Calculated properties

- MgGa2 (P63/mmc): PET-OMAD-S (machine-learned potential) cell volume V 110.1 Å³, number of formula units Z 2
- orthorhombic LiSc$_{5}$Cd$_{6}$ (Immm): r²SCAN cell volume V (Z = 2) 510.7 Å³
- orthorhombic HfSi (hafnium monosilicide) (Cmcm): PET-OMAD-S (machine-learned potential) cell volume V 133.7 Å³, number of atoms in the cell 8, volume per atom 16.71 Å³
- orthorhombic GaAlP$_{2}$ (Pmn2$_{1}$): GFN1-xTB (tight binding) cell volume V 175.4 Å³, number of atoms in the cell 8
- Sc3BTl (Pm-3m): GGA-PBEsol cell volume V 99.16 Å³, number of formula units Z 1, volume per atom 19.83 Å³
- PBrCl4 (P-43m): r2SCAN+D4 cell volume V 194.0 Å³, number of atoms in the cell 6
- tetragonal Ba$_{4}$Al (I4/m): PET-OMAD-S (machine-learned potential) cell volume V 478.3 Å³, number of formula units Z 2
- orthorhombic NaLi$_{2}$PH$_{2}$ (Pmc2$_{1}$): r2SCAN+rVV10 cell volume V 154.4 Å³, number of formula units Z 2
- orthorhombic LaNbO$_{4}$ (lanthanum orthoniobate) (Cmc2$_{1}$): GGA-PBEsol cell volume V 321.9 Å³, number of formula units Z 4
- BeZnSi2Bi4 (I-4): r2SCAN+SOC cell volume V 464.4 Å³, number of atoms in the cell 16, volume per atom 29.03 Å³
- orthorhombic HfV$_{2}$C$_{2}$ (Immm): PET-MAD-S 1.6 (machine-learned potential) cell volume V (10 atoms) 121.1 Å³, volume per atom 12.11 Å³
- hexagonal W$_{5}$MoN$_{6}$ (P$\bar{6}$m2): GGA-PBE cell volume V (Z = 1) 124.3 Å³